Calculated properties

Compound & Symmetry & Case & Method & Remark & Result \\
\hline
hexagonal YV$_{6}$Sn$_{6}$ & No. 191 & - & r²SCAN & - & mean Bader effective charge Q$_{B}$ of Y 1.54 e; mean Bader effective charge Q$_{B}$ of V 0.52 e; mean Bader effective charge Q$_{B}$ of Sn -0.77 e \\
monoclinic Fr$_{5}$NaBr$_{6}$ & No. 12 & - & r2SCAN+rVV10 & - & energy above the convex hull 84 meV per atom; crystallographic density D$_{x}$ 4.96 g/cm3; heat of formation with spin-orbit effects included -1.877 eV per atom \\
K2Sn2S5 & C2/c & electrons & r2SCAN + spin-orbit coupling & - & (S²σ/τ)_max at T = 300 K 9.6 ×10¹⁰ W/(m K² s); (S²σ/τ)_max at T = 600 K 26 ×10¹⁰ W/(m K² s); (S²σ/τ)_max at T = 900 K 39 ×10¹⁰ W/(m K² s) \\
tetragonal Na$_{7}$O$_{2}$Br$_{3}$ & No. 139 & - & r²SCAN & - & average Bader volume per Na atom 9.5 Å³; average Bader volume per O atom 21.4 Å³; average Bader volume per Br atom 44.5 Å³ \\
triclinic Zr$_{8}$OsRu & No. 2 & uniaxial strain ε = +1.6% along [001] & r²SCAN & - & length of lattice vector a 5.822 Å; b-axis length 5.822 Å; length of lattice vector c 6.728 Å; crystallographic density D$_{x}$ 8.111 g/cm3; average nearest-neighbor distance ⟨d$_{NN}$⟩ 2.830 Å; shortest Os nearest-neighbour distance 2.827 Å \\
monoclinic K$_{2}$AgAs$_{3}$Se$_{6}$ & No. 14 & Ge$_\text{As}$, 4e position (0.39, 0.17, 0.51), grown under conditions most conducive to this defect & r2SCAN+rVV10 with HSE06 band edges & - & formation energy for E$_{F}$ in the middle of the band gap 0.57 eV \\
hexagonal ReIr$_{3}$ & No. 194 & - & r²SCAN & - & mean Bader effective charge Q$_{B}$ of Re 0.78 e; mean Bader effective charge Q$_{B}$ of Ir -0.26 e \\
rhombohedral Tl$_{2}$BaTe$_{2}$ & No. 166 & temperature: 300 & HSE06+D3 & - & BTE-predicted c-direction phonon thermal conductivity κ$_{ph}$ at 300 K in HSE06 1.01 W/(m·K) \\
cubic HfRhIrAl & No. 216 & - & r²SCAN & - & net magnetization 0.09 μB per atom \\
cubic Mg$_{3}$MnNi$_{2}$ & No. 227 & - & r²SCAN & - & logarithmic derivative of the magnetic moment with respect to volume 1.01; bulk modulus 74.8 GPa \\
tetragonal YNi$_{12}$ & No. 139 & - & r²SCAN & - & formation energy per atom -0.09 eV per atom \\
In2Te5 & I4/m & - & r2SCAN + spin-orbit coupling & The undoped crystal's own electrons and holes change the coefficient by 10 μV/K or more up to 10¹⁸ per cm³ at 900 K, and the second set's often at heavier doping and lower temperature too. Those values hang on the gap, and on giving electrons and holes the same relaxation time. r2SCAN usually makes a gap too narrow. HSE06 gives these bands a gap of 1.45 eV & thermoelectric power of the undoped crystal at 600 K with density-of-states scattering -749 μV K⁻¹; thermoelectric power of the undoped crystal at 900 K with density-of-states scattering -486 μV K⁻¹ \\